First-principles data

Formula; Theory; Result
film of GaP(110) [F-43m] on KLaO2(10-14) [R-3m]; r²SCAN+rVV10 with HSE06 band edges; "valence band offset ΔEv (positive if lower in KLaO2) 0.973 eV; conduction band offset ΔEc (positive if lower in KLaO2) -1.94 eV"
I4/mmm OsAl2(001) on R-3m Ba3V2O8(01-12); r²SCAN+rVV10 with HSE06 band edges; "valence band offset ΔEv (positive if lower in Ba3V2O8) 4.13 eV; conduction band offset ΔEc (positive if lower in Ba3V2O8) -0.18 eV"
P63/mmc K3Sb(0001) on P-3m1 SrMg2As2(0001); r²SCAN+rVV10 with HSE06 band edges; "valence band offset ΔEv (positive if lower in SrMg2As2) 0.128 eV; conduction band offset ΔEc (positive if lower in SrMg2As2) -0.861 eV"
film of SnO2(110) [P4_2/mnm] on YNiSb(110) [F-43m]; r²SCAN+rVV10 with HSE06 band edges; "valence band offset ΔEv (positive if lower in YNiSb) -3.29 eV; conduction band offset ΔEc (positive if lower in YNiSb) -0.834 eV"